Calculated properties

formula; space group; method; result
hexagonal FeCaOS; P63mc; r2SCAN and HSE06; "single-crystal elastic constant C11 126 GPa; single-crystal elastic constant C12 56.8 GPa; single-crystal elastic constant C13 57.9 GPa; single-crystal elastic constant C33 95.9 GPa; single-crystal elastic constant C44 35.7 GPa"
TaZn5; Cmmm; r²SCAN; "single-crystal elastic constant C11 199 GPa; single-crystal elastic constant C12 107 GPa; single-crystal elastic constant C13 63.6 GPa; single-crystal elastic constant C22 170 GPa; single-crystal elastic constant C23 92.4 GPa; single-crystal elastic constant C33 212 GPa"
cubic PbCdNa2; F-43m; r²SCAN; "single-crystal elastic constant C11 39.6 GPa; single-crystal elastic constant C12 22.4 GPa; single-crystal elastic constant C44 23.6 GPa"
rhombohedral CuIr2Sc4; R-3m; r²SCAN; "single-crystal elastic constant C11 175 GPa; single-crystal elastic constant C12 95.2 GPa; single-crystal elastic constant C13 95.0 GPa; single-crystal elastic constant C33 171 GPa; single-crystal elastic constant C44 52.3 GPa; single-crystal elastic constant C14 11.9 GPa"
Ag3F4; I-42d; r2SCAN and HSE06; "single-crystal elastic constant C11 102 GPa; single-crystal elastic constant C12 48.7 GPa; single-crystal elastic constant C13 42.4 GPa; single-crystal elastic constant C33 70.4 GPa; single-crystal elastic constant C44 5.5 GPa; single-crystal elastic constant C66 21.9 GPa"
monoclinic Ag3Pd2Sr2; C2/m; r²SCAN; "single-crystal elastic constant C11 88.5 GPa; single-crystal elastic constant C12 47.9 GPa; single-crystal elastic constant C13 48.8 GPa; single-crystal elastic constant C22 80.8 GPa; single-crystal elastic constant C23 57.7 GPa; single-crystal elastic constant C33 84.1 GPa"
cubic Sn12InPt4; Im-3; r²SCAN; "single-crystal elastic constant C11 126 GPa; single-crystal elastic constant C12 58.6 GPa; single-crystal elastic constant C44 9.7 GPa"
Pd2PtBi4; R-3m; r²SCAN; "single-crystal elastic constant C11 117 GPa; single-crystal elastic constant C12 87.7 GPa; single-crystal elastic constant C13 77.7 GPa; single-crystal elastic constant C33 128 GPa; single-crystal elastic constant C44 23.9 GPa; single-crystal elastic constant C14 -4.6 GPa"
PdGe2Te4; R-3m; r2SCAN+rVV10; "single-crystal elastic constant C11 96.3 GPa; single-crystal elastic constant C12 26.2 GPa; single-crystal elastic constant C13 16.9 GPa; single-crystal elastic constant C33 44.0 GPa; single-crystal elastic constant C44 14.9 GPa; single-crystal elastic constant C14 -2.8 GPa"
monoclinic Y8C4O3; C2/m; r²SCAN; single-crystal elastic constant C46 1.4 GPa
SrPd3As; P4/nmm; r²SCAN; "single-crystal elastic constant C11 132 GPa; single-crystal elastic constant C12 59.6 GPa; single-crystal elastic constant C13 95.0 GPa; single-crystal elastic constant C33 163 GPa; single-crystal elastic constant C44 42.5 GPa; single-crystal elastic constant C66 44.7 GPa"
tetragonal VInMgO4; P41; r2SCAN+U; "single-crystal elastic constant C11 256 GPa; single-crystal elastic constant C12 100 GPa; single-crystal elastic constant C13 127 GPa; single-crystal elastic constant C33 222 GPa; single-crystal elastic constant C44 84.4 GPa; single-crystal elastic constant C66 52.9 GPa"
ScZr2Au; Immm; r²SCAN; "single-crystal elastic constant C44 35.8 GPa; single-crystal elastic constant C55 53.2 GPa; single-crystal elastic constant C66 37.8 GPa"
hexagonal Bi2Ge2Te5; P-3m1; r2SCAN+rVV10; "single-crystal elastic constant C11 76.2 GPa; single-crystal elastic constant C12 20.6 GPa; single-crystal elastic constant C13 19.6 GPa; single-crystal elastic constant C33 33.0 GPa; single-crystal elastic constant C44 25.1 GPa; single-crystal elastic constant C14 -12.4 GPa"
rhombohedral SnSr4O6; R-3c; r²SCAN; "single-crystal elastic constant C11 152 GPa; single-crystal elastic constant C12 66.1 GPa; single-crystal elastic constant C13 54.6 GPa; single-crystal elastic constant C33 235 GPa; single-crystal elastic constant C44 53.5 GPa; single-crystal elastic constant C14 5.7 GPa"
PbZr3O8; I-42m; r²SCAN; "single-crystal elastic constant C11 416 GPa; single-crystal elastic constant C12 131 GPa; single-crystal elastic constant C13 79.8 GPa; single-crystal elastic constant C33 263 GPa; single-crystal elastic constant C44 19.0 GPa; single-crystal elastic constant C66 7.5 GPa"